First-principles data

NiC₂N₂S₂ (P-1, No. 2)
functional: LDA
total spin moment: 0.00 μB/formula unit

Y₂H₂Se (P-3m1, No. 164)
functional: r2SCAN
total spin moment: 0.00 μB/formula unit

YCrGe3 (P63/mmc)
functional: PBEsol
remark: other calculations of this phase find no net moment
total spin moment: 1.30 μB/formula unit

Mn₂NbC₂ (P-3, No. 147)
functional: r2SCAN+rVV10
total spin moment: 4.21 μB/formula unit

CuWSi₂ (P4/nmm, No. 129)
functional: r2SCAN
total spin moment: 0.00 μB/formula unit

CrFeZnO₄ (P-4m2, No. 115)
functional: r2SCAN
total spin moment: 0.00 μB/formula unit

Fe₂Cl₅ (C2/m, No. 12)
functional: r2SCAN+rVV10
remark: the magnetic order is undecided
total spin moment: 0.00 μB/formula unit

Zr2Ni2Pd (P4/mbm)
functional: r2SCAN
total spin moment: 0.00 μB/formula unit

InCuRb₂Cl₆ (Fm-3m, No. 225)
functional: HSEsol
total spin moment: 0.00 μB/formula unit

Ba2BiFeS5 (Pnma)
functional: AM05
remark: in its own antiferromagnetic order
total spin moment: 0.00 μB/formula unit

beta-lithium aluminide
functional: PBE
total spin moment: 0.00 μB/formula unit

Pu₂Cl₅ (C2/c, No. 15)
functional: r2SCAN+U
total spin moment: 11.00 μB/formula unit

ε-InNi
functional: r2SCAN+rVV10
total spin moment: 0.00 μB/formula unit

Ni₂Tl₂O₃F₂ (C2/m, No. 12)
functional: r2SCAN
total spin moment: 0.00 μB/formula unit

Au₂MnZr (P4/nmm, No. 129)
functional: r2SCAN
total spin moment: 0.00 μB/formula unit

potassium diiodoaurate (I4/mcm, No. 140)
functional: r2SCAN+rVV10
total spin moment: 0.00 μB/formula unit